Computed values

1. monoclinic gallia, Zn–S defect pair (Zn_Ga–S_O): HSE06 (remark: S_O–Zn_Ga(+5) can rearrange into a lower defect; S_O–Zn_Ga(+5) has rearranged away from the named sites; S_O–Zn_Ga(+5) may not be converged; the host may rearrange around S_O–Zn_Ga(+5)) μ_spin(q = +5) 0 Bohr magnetons
2. tetragonal rutile stannic oxide, Ga–Al defect pair (Ga_Sn–Al_Sn): HSE06 μ_spin(q = -1) 1 Bohr magnetons, μ_spin(q = -2) 0 Bohr magnetons
3. wurtzite aluminum nitride, Ge–C defect pair (Ge_Al–C_N): HSE06 μ_spin(q = +1) 1 Bohr magnetons, μ_spin(q = 0) 0 Bohr magnetons, μ_spin(q = -2) 0 Bohr magnetons
4. alpha-quartz silicon dioxide [P3_221], Cu–C defect pair (Cu_i–C_O): HSE06 (remark: another spin is within 0.1 eV) μ_spin(q = +1) 2 Bohr magnetons
5. cubic yttrium(III) oxide, Si substituting for Y (Si_Y): HSE06 μ_spin(q = +2) 1 Bohr magnetons, μ_spin(q = +1) 0 Bohr magnetons, μ_spin(q = -1) 0 Bohr magnetons
6. sinoite (disilicon dinitride oxide), vacancy–Al defect pair (V_O–Al_Si): HSE06 μ_spin(q = +1) 0 Bohr magnetons, μ_spin(q = -1) 0 Bohr magnetons
7. HfZrO4 (HZO) [Pc], Y–Ta defect pair (Y_Hf–Ta_Hf), ordered alloy: HSE06 (remark: some electrons of Ta_Hf–Y_Hf(-4) may be the host's own) μ_spin(q = -4) 0 Bohr magnetons
8. InGaZnO4 (IGZO) [P2/m], Mg–Ga defect pair (Mg_Zn–Ga_Zn), ordered alloy: HSE06 μ_spin(q = +1) 0 Bohr magnetons
9. B4 zinc(II) oxide, H–N defect pair (H_i–N_O): HSE06 μ_spin(q = +1) 1 Bohr magnetons, μ_spin(q = 0) 0 Bohr magnetons
10. beta-Si3N4 [P63/m], B on Si's site next to B on Si's site: HSE06 (remark: the host may rearrange around B_Si–B_Si(0)) μ_spin(q = 0) 0 Bohr magnetons
11. m-hafnium dioxide, Sc–Ca defect pair (Sc_Hf–Ca_Hf): HSE06 (remark: the host may rearrange around Ca_Hf–Sc_Hf(-1)) μ_spin(q = -1) 0 Bohr magnetons
12. alpha-SnO [P4/nmm], N on O's site next to a vacancy of Sn: HSE06 μ_spin(q = -1) 0 Bohr magnetons, μ_spin(q = -3) 0 Bohr magnetons
13. zinc-blende indium(III) phosphide, P–O defect pair (P_In–O_P): HSE06 μ_spin(q = +3) 0 Bohr magnetons, μ_spin(q = +1) 0 Bohr magnetons